Task: estimate the PBEsol result for cubic KSrRhH6 (F-43m) ((110) biaxial strain, ε = +3%).
Answer: lowest optical-branch frequency at the BZ center (negative for an imaginary mode) 104.0 cm⁻¹, mean clamped-ion dielectric constant 3.663 and long-wavelength refractive index n∞ averaged over polarisation directions 1.914

Q: What does HSE06 give for tetragonal Co2NiSn (P4/mmm) (with the lattice vectors of Co2NiGa)?
A: The lowest optical-branch frequency at the BZ center (negative for an imaginary mode) is 152.1 cm⁻¹.

Q: What does PET-OMat-S+D3(BJ) (machine-learned potential) give for monoclinic Y2In2Se5S (Cm) (ε_[001] = -1.5%, uniaxial)?
A: The lowest optical-branch frequency at the BZ center (negative for an imaginary mode) is 30.11 cm⁻¹.

Q: What does PET-MAD-S 1.6 (machine-learned potential) give for cubic Cu4Si (Im-3m)?
A: The lowest optical-branch frequency at the BZ center (negative for an imaginary mode) is -94.20 cm⁻¹.

Task: estimate the HSE06 result for A15 V3Ga (Pm-3n) (+5.4% shear strain between [110] and [001]) (remark: doubtful: the cells may differ in a second way, such as a distortion that only some of them made, so their differences needn't come from the stated change).
Answer: lowest optical-branch frequency at the BZ center (negative for an imaginary mode) -29.93 cm⁻¹

Q: What does PBEsol give for KNa2Sb (Fm-3m) (-0.8% biaxial strain in the (001) plane)?
A: The lowest optical-branch frequency at the BZ center (negative for an imaginary mode) is 90.13 cm⁻¹, the isotropic average of the lattice thermal conductivity tensor at 300 K is 1.296 W m-1 K-1, the basal-plane (⊥ c) lattice thermal conductivity at T = 300 K is 1.290 W m-1 K-1, the c-axis lattice thermal conductivity at 300 K is 1.310 W m-1 K-1 and the isotropic average of the lattice thermal conductivity tensor at 300 K in the absence of isotopic disorder is 1.298 W m-1 K-1.

Q: What does PET-OMAD-S (machine-learned potential) give for orthorhombic Cs2PtCl2Br2 (Pmm2) ((001) biaxial strain, ε = -3%)?
A: The lowest optical-branch frequency at the BZ center (negative for an imaginary mode) is 50.27 cm⁻¹.

Q: What does PET-MAD-S 1.6 (machine-learned potential) give for AlB2-type TaB2 (P6/mmm) (+1.2% biaxial strain in the (10-10) plane)?
A: The lowest optical-branch frequency at the BZ center (negative for an imaginary mode) is 399.4 cm⁻¹.

Q: What does PBEsol give for orthorhombic BeHgS2 (Pmc21)?
A: The lowest optical-branch frequency at the BZ center (negative for an imaginary mode) is 30.52 cm⁻¹.

Task: estimate the r²SCAN result for tetragonal TbRu2B2 (I4/mmm).
Answer: lowest optical-branch frequency at the BZ center (negative for an imaginary mode) 90.83 cm⁻¹

Q: What does SOGGA give for delafossite silver indium oxide (R-3m) (ε_[11-20] = +2%, uniaxial)?
A: The lowest optical-branch frequency at the BZ center (negative for an imaginary mode) is 83.87 cm⁻¹.

Task: estimate the PBEsol result for monoclinic Mg2Cd2Se3Te (C2).
Answer: lowest optical-branch frequency at the BZ center (negative for an imaginary mode) 46.06 cm⁻¹, mean clamped-ion dielectric constant 6.222 and long-wavelength refractive index n∞ averaged over polarisation directions 2.494